GdOs₃O₉ (P2₁/m) by DFT (r2SCAN) → cell volume 310.7 Å³, number of formula units Z 2, volume per atom 11.95 Å³
Cs₃Ca₂I₇ (I4/mmm) by r2SCAN+rVV10 → unit cell volume (24 atoms) 1148 Å³
TaPd₅ (P2/m) by TM → conventional cell volume (Z = 1) 89.98 Å³
HgTe (F-43m) by DFT-PBEsol → volume of the conventional unit cell 275.9 Å³, number of atoms in the cell 8, volume per atom 34.49 Å³
Ga2Te3 (R-3m) by PBE+D3(BJ) → unit cell volume (hexagonal axes, Z = 3) 387.2 Å³
A15 triniobium aluminide by DFT (LDA) → conventional cell volume 133.3 Å³, number of atoms in the cell 8, volume per atom 16.66 Å³
cubic LaTiO3 (Pm-3m) by DFT-PBEsol → unit-cell volume (Z = 1) 59.64 Å³
Sr₂₃Zr₄GeO₃₂ (Cm) by PBE0 → cell volume (Z = 2) 2083 Å³
V8Cr3W (C2/m) by DFT-PBEsol → unit cell volume 304.4 Å³, number of formula units Z 2
Ge₃SnSi₂N₈ (Pm) by DFT (LDA) → volume of the unit cell (14 atoms) 167.5 Å³, volume per atom 11.96 Å³
NiGe3 (P-3m1) by DFT (r2SCAN) → unit cell volume 1406 Å³, number of atoms in the cell 80
SrPd2GaGe (I4mm) by DFT (r2SCAN) → conventional cell volume (Z = 2) 200.6 Å³